Computed values

r2SCAN+rVV10 gives a-Ga16Ge50S34 (at.%) (remark: a learned potential made the glass) a vibrational entropy (300 K) of 3.88 k_B per atom and a ZPVE of 35.9 meV per atom.
DFT-r2SCAN gives TiPt12In3 (space group P4/mmm) a ΔE_hull of 0.0 meV per atom, a crystal binding energy relative to isolated atoms of 5.58 eV per atom, a Fermi-level density of states of 0.68 per eV per atom, an unenhanced Sommerfeld coefficient γ of 25.6 mJ/(mol K²), a mass density of 17.86 g/cc and a heat of formation with spin-orbit effects included of -0.551 eV per atom.
a learned potential, harmonic, on a structure that the potential relaxed and DFT didn't predicts that rhombohedral Pd3Se2 (space group R32, #155) has a MLIP ratio of the top to the bottom of the first phonon gap (1 if gapless) of 1, an E_ZP (ML potential) of 27.9 meV per atom and a vibrational contribution to the entropy at T = 298 K (ML potential) of 179.0 J/(mol K).
DFT-r2SCAN predicts that orthorhombic MgCa6Sr (space group Amm2, #38) has a ΔE_hull of 47 meV per atom, a crystal binding energy relative to isolated atoms of 1.98 eV per atom, a Fermi-level density of states of 0.56 per eV per atom, an unenhanced Sommerfeld coefficient γ of 10.64 mJ/(mol K²) and a mass density of 1.75 g/cc.
r2SCAN+rVV10 gives a-Ge22Sb39Te39 (at.%) (remark: a learned potential made the glass) a vibrational entropy (300 K) of 5.69 k_B per atom and a ZPVE of 19.4 meV per atom.
DFT-r2SCAN predicts that Ag2GeO3 (space group P212121) has a vib. entropy (50 K) of 25.2 J/(mol K), a vib. entropy (100 K) of 63.6 J/(mol K), a vib. entropy (200 K) of 123.6 J/(mol K), a vib. entropy (298 K) of 168.6 J/(mol K), a vib. entropy (600 K) of 261.0 J/(mol K) and a vib. entropy (1000 K) of 334.2 J/(mol K).
PBEsol+DMFT predicts that hexagonal Fe2Mg (space group P6_3/mmc, #194) has a Sommerfeld constant of 66.75 mJ/(mol K²).
DFT-r2SCAN gives Sc6Au5 (space group Immm) a ΔE_hull of 71 meV per atom, a crystal binding energy relative to isolated atoms of 4.50 eV per atom, a Fermi-level density of states of 0.74 per eV per atom, an unenhanced Sommerfeld coefficient γ of 19.0 mJ/(mol K²), a mass density of 9.21 g/cc and a heat of formation with spin-orbit effects included of -0.790 eV per atom.
DFT-r2SCAN gives Ba2Pd6ZnGe (space group C2/m) a ΔE_hull of 58 meV per atom, a crystal binding energy relative to isolated atoms of 4.00 eV per atom, a Fermi-level density of states of 0.29 per eV per atom, an unenhanced Sommerfeld coefficient γ of 6.8 mJ/(mol K²) and a mass density of 8.04 g/cc.
r2SCAN+rVV10 predicts that orthorhombic RbCdBr3 (rubidium cadmium bromide) (space group Pnma, #62) has a vib. entropy (50 K) of 49.0 J/(mol K), a vib. entropy (100 K) of 112.5 J/(mol K), a vib. entropy (200 K) of 192.0 J/(mol K), a vib. entropy (298 K) of 240.5 J/(mol K), a vib. entropy (600 K) of 326.5 J/(mol K) and a vib. entropy (1000 K) of 390.0 J/(mol K).
r2SCAN+rVV10 gives a-(SiO2)0.94(ZnO)0.06 (remark: a learned potential made the glass; the cells have voids) a vibrational entropy (300 K) of 1.73 k_B per atom and a ZPVE of 103 meV per atom.
r2SCAN+U+rVV10 predicts that monoclinic CsWCl6 (cesium hexachlorotungstate(V)) (space group C2/c, #15) has a vib. entropy (50 K) of 57.6 J/(mol K), a vib. entropy (100 K) of 130.4 J/(mol K), a vib. entropy (200 K) of 237.6 J/(mol K), a vib. entropy (298 K) of 309.6 J/(mol K), a vib. entropy (600 K) of 444.8 J/(mol K) and a vib. entropy (1000 K) of 545.6 J/(mol K).